Computed values

Within DFT (LDA), a 2D form of Pb<sub>2</sub>Sn<sub>2</sub>S<sub>3</sub>Se<sub>3</sub> [C2/m] (1 layer) is found to have a work function of 5.6 eV.

the ordered Hf<sub>0.5</sub>Zr<sub>0.5</sub>Se<sub>2</sub> (11-20) surface [R-3m] (9.9 Å film) was studied in rev-vdW-DF2, where its work function equals 5.1 eV.

Within DFT (PBEsol), the (111) surface of blue gold (AuIn<sub>2</sub>) (7.5 Å film) is found to have a work function of 4.0 eV.

Within DFT (r2SCAN), the (001) surface of ZrB12 [Fm-3m] (7.4 Å film) is found to have a work function of 5.4 eV.

Within DFT (r2SCAN), the CuBiOTe (100) surface [P4/nmm] (6.0 Å film) is found to have a work function of 3.6 eV.

Within DFT (PBE), a 2D form of PdTa<sub>2</sub>S<sub>2</sub>Se<sub>4</sub> (remark: doubtful) is found to have a work function of 5.4 eV.